GaAl5N4P2 (space group P3m1), Ge substituting for P (next to 4 Al), 1 in 8
functional: DFT (r2SCAN)
lattice constant a: 3.327 Å
lattice constant c: 16.69 Å
mean distance from the doped site to its 4 nearest neighbours: 2.334 Å
change in volume per atom: 0.155 %

α-CaAlF5, interstitial fluorine (F_i)
functional: hybrid DFT (HSE06)
transition level above valence band (+1/0): 0.72 eV
transition level below conduction band (+1/0): 8.91 eV
transition level above valence band (0/-1): 2.94 eV
transition level below conduction band (0/-1): 6.69 eV

BaCoZnP (space group P4/nmm, #129)
functional: r²SCAN+rVV10
field gradient Vzz (Ba): -15.9 ×10²¹ V/m²
field gradient's asymmetry (Ba): 0.00
quadrupole coupling size (Ba): 90.8 MHz
highest NQR line (Ba): 45.4 MHz
field gradient Vzz (Co): -1.75 ×10²¹ V/m²
field gradient's asymmetry (Co): 0.00

Ba6SrZr(BO3)6 (space group R-3, #148)
functional: DFT (r2SCAN)
shear modulus: 35 GPa
Young's modulus: 89 GPa

Cs2WO4 (space group Pnma, #62)
functional: DFT (r2SCAN)
highest phonon frequency: 939 cm-1
highest longitudinal phonon frequency at gamma: 939 cm-1
mean phonon frequency: 275 cm-1
Debye temperature of the mean phonon frequency: 528 K
widest phonon gap: 492 cm-1
zero point energy: 51.2 meV/atom

MgV(CO3)2 (space group R-3, #148)
functional: r²SCAN+U
formation energy: -2.1 eV/atom

AgZn2AlTe4 (space group I-42m, #121)
functional: r²SCAN+rVV10
electron effective mass: 0.14 m_e

LiGaMo2O8 (space group P-1, #2)
functional: r²SCAN+rVV10
density: 4.33 g/cm³
energy above competing phases: 2 meV/atom
cohesive energy: 5.44 eV/atom
lab value: LiGaMo2O8 (phase not stated): density 4.13 g/cm³ (single crystal)

Ba4In2O (space group I41/amd)
functional: DFT (r2SCAN)
formation energy: -1.2 eV/atom

CoIr6Pt (space group C2/m, #12)
functional: DFT (r2SCAN)
log moment slope with log volume: 1.25
hydrostatic bulk modulus: 335 GPa

Hf3Te2Se4 (space group P31m, #157), temperature: 300, carriers: electrons, doping: 19
functional: DFT (r2SCAN)
ratio of the best axis's peak power factor with electrons at 300 K by AMSET to the worst axis's at that doping: 13.6
peak figure of merit with electrons at 300 K for an assumed lattice: 0.76
electrons' deformation potential: 2.6 eV
electronic permittivity, as AMSET was given it: 11.7

LiAc4RhO8 (space group Cmmm)
functional: hybrid DFT (HSE06)
computed least direct gap: 1.85 eV

SnGe4Te5 (space group Immm, #71), (103) slab, terminated by GeTe over GeTe and SnTe
functional: r²SCAN+rVV10
outer atoms move out from slab middle (Ge): -0.28 Å
outer atoms move out from slab middle (Te): -0.03 Å

KSrF4 (space group I41/amd, #141)
functional: DFT (r2SCAN)
magnetic moment: 0.2 μB/atom

Sr5Cd4In (space group P4/mmm, #123)
functional: DFT (r2SCAN)
interband ε2 (3 eV): 4.5
interband ε2 (5 eV): 3.5

La2YRhO6 (space group P21/c, #14), hydrogen interstitial (H_i), optimal growth conditions for forming the defect
functional: r²SCAN with HSE06 band edges
remark: further charges may be stable
formation energy with Fermi level in mid gap: 1.83 eV

RbLiSb2Se4 (space group Cmcm, #63)
functional: r²SCAN+rVV10
band centre from the valence band top (filled shells, Se 4p): -2.53 eV

La2NiIr4P3 (space group P-4m2, #115)
functional: DFT (r2SCAN)
plasma frequency: 2.24 eV
rms Fermi velocity: 2.96 ×10⁵ m/s
resistivity times mean free path: 32.3 ×10⁻¹⁶ Ω m²
lowest plasma frequency: 1.48 eV
highest plasma frequency: 2.53 eV
resistivity times mean free path along best axis: 26.2 ×10⁻¹⁶ Ω m²

Ba2Bi2O7 (space group C2/m, #12)
functional: SevenNet-0 (machine-learned potential)
formation energy: -1.6 eV/atom

B2 YRh, (211) slab
functional: DFT (r2SCAN)
surface energy: 1.5 J/m2

Ni2CuIn (space group P4/mmm, #123)
functional: DFT (PBEsol)
remark: without LO-TO splitting
highest zone-center phonon: 250 cm-1

Ba3Pd2Zn9 (space group Immm, #71)
functional: DFT (r2SCAN)
field gradient Vzz (Pd): -3.59 ×10²¹ V/m²
field gradient's asymmetry (Pd): 0.87
quadrupole coupling size (Pd): 57.3 MHz
highest NQR line (Pd): 15.5 MHz

Ti2SeS (space group P-6m2, #187), SL with (m, n) = (1, 1)
functional: PBEsol+SOC
density of states within about 0.4 eV of the Fermi level: 0.382 states/eV per atom

melilite-type Sm2Be2GeO7
functional: DFT (r2SCAN)
highest polar longitudinal frequency: 1014 cm-1

La3IrSn3Ge2 (space group P-62m, #189), (10-10) slab, 13.2 Å thick film
functional: DFT (r2SCAN)
remark: doubtful: the cells may differ in a second way, such as a distortion that only some of them made, so their differences needn't come from the stated change
surface energy: 0.5 J/m2

CaYZn4 (space group Immm, #71)
functional: DFT (r2SCAN)
mean Bader basin volume (Ca): 14.1 Å³
mean Bader basin volume (Y): 16.9 Å³
mean Bader basin volume (Zn): 23.1 Å³

Ca3Al2P4 (space group C2/c)
functional: GW (G0W0 from r²SCAN)
computed least direct gap: 2.36 eV
quasiparticle weight at valence top: 0.76
quasiparticle weight at conduction bottom: 0.78

Sr3Pd4Sn2As2 (space group P-3m1)
functional: hybrid DFT (HSE06)
computed band gap with spin-orbit coupling: 0.00 eV

Mn(BF4)2 (space group Pnma, #62)
functional: r²SCAN+U
density: 3.01 g/cm³
energy above competing phases: -44 meV/atom

Ca2Cu4GaSi3 (space group P-4m2)
functional: DFT (r2SCAN)
states at the Fermi level per eV per atom of its element (Ca 3d): 0.32
states at the Fermi level per eV per atom of its element (Cu 3d): 0.13
states at the Fermi level per eV per atom of its element (Ga 4s): 0.073
states at the Fermi level per eV per atom of its element (Ga 4p): 0.35
states at the Fermi level per eV per atom of its element (Si 3p): 0.49

MgZrSb (space group P4/nmm, #129), 121Sb nuclear gamma resonance (NGR) spectrum
functional: DFT (r2SCAN)
isomer shift against InSb (Sb): 1.65 mm/s
quadrupole coupling (Sb): 3.57 mm/s
field gradient Vzz (Sb): -8.13 ×10²¹ V/m²
field gradient's asymmetry (Sb): 0.00

SrCa4O5 (space group C2/m, #12), fluorine replacing oxygen (F_O), Wyckoff position 4i (0.4, 0, 0.11), at the chemical potential limit that most favours the defect
functional: r²SCAN with HSE06 band edges
remark: further charges may be stable
formation energy with Fermi level at valence band top (charge +1): -3.41 eV
formation energy with Fermi level at valence band top (charge 0): 1.72 eV